First-principles data

According to r2SCAN meta-GGA, HfCoSi (Pnma) has a formation energy from the elements of -0.80 eV/atom.
According to r2SCAN meta-GGA, MgS2Zn (P3m1) has a formation energy from the elements of -1.30 eV/atom.
At the r2SCAN meta-GGA level, La4CO3 (Cmmm) shows a formation energy from the elements of -2.40 eV/atom.
According to r2SCAN+rVV10, In4MnS8Zn (Cm) has a formation energy from the elements of -0.83 eV/atom.
According to r2SCAN+rVV10, Ba2IrGe (R3m) has a formation energy from the elements of -0.49 eV/atom.
According to r2SCAN meta-GGA, Ba2Cu7Mg4Pt2 (R-3m) has a formation energy from the elements of -0.28 eV/atom.
According to r2SCAN+rVV10, Br3Cl4Nb3Se (P3m1) has a formation energy from the elements of -1.42 eV/atom.
At the DFT (PBEsol) level, BaLaO6RuSr (F-43m) (remark: not the ground state) shows a formation energy from the elements of -2.44 eV/atom.
According to r2SCAN meta-GGA, BiTaO4 (Cm) has a formation energy from the elements of -2.34 eV/atom.
According to optPBE-vdW, Ca2AuPd (P4/mmm) has a formation energy from the elements of -0.83 eV/atom.
According to DFT-LDA, Ge4Se4SnTe (R3m) has a formation energy from the elements of -0.21 eV/atom.
At the r2SCAN meta-GGA level, Ga6Mg2Pd (C2/m) shows a formation energy from the elements of -0.21 eV/atom.